According to r²SCAN with spin–orbit coupling, Pb2CdS3 (Imm2, orthorhombic) has a valence-band spin splitting Δv of 1 meV, a spin splitting ΔCB of 0.00 meV and a k-linear conduction-band spin-splitting coefficient of 0.12 eV Å.

According to r2SCAN meta-GGA, TiZn5 (Immm, orthorhombic) has a formation energy of -0.10 eV/atom.

At the r2SCAN meta-GGA level, IrPd3In4 (P4/mmm) shows a free-carrier plasma energy without interband screening of 6.29 eV, a minimum unscreened ħω_p over polarizations of 6.15 eV, a lowest plasmon energy of 12.03 eV, a −ε′/ε″ (633 nm) of 0.26, a solar absorptivity of the opaque material of 36 % and a luminous transmittance of a 10 nm thick film of 40 %.

At the r2SCAN meta-GGA level, the Y2Ni12As7 (0001) surface (P-6, hexagonal) (outermost layer YNi6As3, subsurface YNi6As4) shows a work function Φ of 4.36 eV.